Calculated properties

At the r2SCAN with HSE06 band edges level, the titanium monosilicide–beryllium telluride (001) interface (remark: this method failed a lab check: a barrier's change between two contacts on one III–V crystal; this method failed a lab check: a barrier's change between two nitrides or other such compounds on Si or Ge) shows a φBn of 1.53 eV and a φBp of 0.883 eV.
At the r2SCAN with HSE06 band edges level, Mg on Ga2AsSb(110) (remark: this method failed a lab check: a barrier's change between two contacts on one III–V crystal; this method failed a lab check: a barrier's change between two nitrides or other such compounds on Si or Ge) shows a φBn of 0.06 eV and a φBp of 0.35 eV.
At the r2SCAN with HSE06 band edges level, the Ta2Co–germanium (001) interface (remark: this method failed its lab check) shows a φBn of 0.56 eV and a φBp of 0.09 eV.
At the r2SCAN+rVV10 with HSE06 band edges level, rhodium (111)/fluorite-type strontium fluoride (111) shows a φBn of 3.84 eV.
At the r2SCAN+rVV10 with HSE06 band edges level, I-43m Pd16S7 (110) deposited on Pnma thorium diselenide (100) (remark: this method failed a lab check: a barrier's change between two metals on one substrate) shows a φBn of 0.104 eV and a φBp of 0.947 eV.
At the r2SCAN+rVV10 with HSE06 band edges level, Fm-3m Co2FeGa (110) deposited on R-3 calcium stannate (10-14) (remark: this method failed a lab check: a barrier's change between two metals on one substrate) shows a φBn of 1.14 eV and a φBp of 3.66 eV.
At the r²SCAN level, Ti3SiC2(0001) contact to 4H-SiC(0001) with interstitial Cl at the interface (3.05×10¹⁴ cm⁻²) (remark: the cell has a built-in field; a lone dopant may differ; an idealized interface; this method failed its lab check on Si and Ge) shows an n-type SBH of 0.73 eV and a barrier height for hole injection from the contact of 1.87 eV.
At the r2SCAN+rVV10 with HSE06 band edges level, P63/mmc tantalum disulfide (0001) deposited on Pnma SrCaGe (100) (remark: this method failed a lab check: a barrier's change between two metals on one substrate) shows a φBn of 0.566 eV and a φBp of 0.290 eV.
According to r2SCAN+rVV10 with HSE06 band edges, a tantalum carbide (100) contact to single-layer tungsten disulfide (remark: this method failed a lab check: a barrier's change between two contacts, against spectra) has a φBn of 0.218 eV and a φBp of 1.849 eV.
According to r2SCAN with HSE06 band edges, the NbPtSi–silicon (111) interface (remark: this method failed its lab check) has a φBn of 0.42 eV and a φBp of 0.70 eV.
At the r2SCAN with HSE06 band edges level, the yttrium monosilicide–silicon (111) interface, with S segregated at the interface (remark: this method failed its lab check) shows a φBn of 0.61 eV and a φBp of 0.51 eV.
According to r2SCAN+rVV10 with HSE06 band edges, Pm-3m SrMg(100) on Fm-3m SrS(100) (remark: this method failed a lab check: a barrier's change between two metals on one substrate) has a φBn of 0.616 eV and a φBp of 2.80 eV.
At the r2SCAN+rVV10 with HSE06 band edges level, P6422 TaSi2(10-10) on Pm-3m SrTiO3(110) (remark: this method failed a lab check: a barrier's change between two metals on one substrate) shows a φBn of 0.0978 eV and a φBp of 3.24 eV.
According to r²SCAN, Si_Ge at the NiGe(101)/Ge(111) interface (1.79×10¹⁴ cm⁻²) (remark: an idealized interface; this method failed its lab check) has an n-type SBH of 0.25 eV and a barrier height for hole injection from the contact of 0.11 eV.
According to r2SCAN+rVV10 with HSE06 band edges, a palladium ditelluride contact to single-layer zirconium triselenide (remark: this method failed a lab check: a barrier's change between two contacts, against spectra) has a φBn of 0.403 eV and a φBp of 0.821 eV.
At the r2SCAN with HSE06 band edges level, the NbCr2–InAlAs2 (110) interface (remark: this method failed its lab check) shows a φBn of 0.56 eV and a φBp of 0.80 eV.